Computed values

At the MACE-MPA-0 (machine-learned potential) level, trigonal Al2 Lu1 O6 Sc1 (#164) shows a cell volume (10 atoms) of 109.7 Å³ and a volume per atom of 10.97 Å³.
According to r2SCAN+U, monoclinic O6 Ta2 Ti1 (#12) has a unit cell volume (36 atoms) of 419.8 Å³.